Simulation summary

tetragonal SnPd2Au2Sb (I4mm) was studied in DFT (PBEsol), where its cell volume equals 225.1 Å³ and its number of atoms in the cell equals 12. Within PET-OMat-S (machine-learned potential), hexagonal Ti2BSn (P6_3/mmc) is found to have a unit cell volume (8 atoms) of 129.3 Å³. Within r²SCAN-L, orthorhombic Co2MoTa (Cmmm) is found to have a cell volume (Z = 2) of 107.4 Å³ and a volume per atom of 13.42 Å³. Within DFT (PBEsol), TiRh (R-3m) is found to have a unit cell volume (hexagonal axes, 6 atoms) of 89.39 Å³.